DFT results

Crystal; Symmetry; Method; Remark; Result
a-Al₀.₆Hf₀.₄O₁.₁₇N₀.₃₅; -; r2SCAN+rVV10; a learned potential made the glass; "volumetric mass density 6.234 g/cc; Young's modulus of elasticity 159 GPa; cation coordination number (mean) 5.04; average bond length 1.963 angstrom; formation energy per atom -2.94 eV/atom"
TaGeSb; P4/nmm, #129; r2SCAN; -; "ρ_calc 10.90 g/cc; cohesive energy Ec 5.00 eV/atom; DOS at EF 0.286 per eV per atom"